trigonal Sr2LaGe3O9 (P-3m1, trigonal) by r2SCAN+rVV10 → volume of the conventional unit cell (15 atoms) 173.1 Å³, volume per atom 11.54 Å³
Ti3Nb3Au2 (R32) by r2SCAN meta-GGA → unit cell volume (hexagonal axes) 409.4 Å³, number of formula units Z 3
rhombohedral Pb3HgTe4 (R3m, rhombohedral) by SevenNet-0 (machine-learned potential) → unit-cell volume (hexagonal axes, 24 atoms) 1065 Å³
AlB3N4 (P-6m2) by SevenNet-l3i5+D3(BJ) (machine-learned potential) (remark: doubtful: it relaxed to a cell whose proportions differ from the given one's by over 8%) → volume of the conventional unit cell (8 atoms) 93.47 Å³
tetragonal AlBAs2 (P-4m2, tetragonal) by PET-OMAD-S (machine-learned potential) → volume of the conventional unit cell 72.17 Å³, number of atoms in the cell 4
trigonal PbMnZnF6 (P312, trigonal) by WC → unit cell volume 134.0 Å³, number of atoms in the cell 9
tetragonal Ba2CrWO6 (I4/mmm, tetragonal) by r2SCAN+U+rVV10 → volume of the conventional unit cell (Z = 2) 256.6 Å³
Sn5Se4S (I4/mmm) by r2SCAN+rVV10 → volume of the conventional unit cell (20 atoms) 525.6 Å³
Pd (Fm-3m) by DFT-LDA → unit cell volume (4 atoms) 56.88 Å³
Hf2SnSe6 (P-3m1) by PBE+D3(BJ) → conventional cell volume (9 atoms) 223.3 Å³
ZnHfPtPd (F-43m) by SevenNet-l3i5 (machine-learned potential) → volume of the conventional unit cell 263.8 Å³, number of formula units Z 4
Co3BiO8 (R-3m) by DFT (PBE) → cell volume (hexagonal axes) 443.4 Å³, number of atoms in the cell 36